Q: What does Boltzmann equation in PET-OMat, on a structure that the potential relaxed and DFT didn't give for Mg2Ni3O6 (C2) (temperature: 300) (remark: without scattering by spins)?
A: The highest principal lattice thermal conductivity at 300 K from the Peierls–Boltzmann equation with a machine-learned force field is 5.20 W/m-K and the BTE-calculated a-axis lattice thermal conductivity κL at T = 300 K using a machine learning potential (MLP) is 5.20 W/m-K.